Compound, Symmetry, Method, Result
RuKO₃, Fd3̄m, DFT (r2SCAN), cell volume 1097 Å³; number of atoms in the cell 80
Sr2Au2ZnSi5, Amm2, HSE12+SOC, cell volume (Z = 2) 393.0 Å³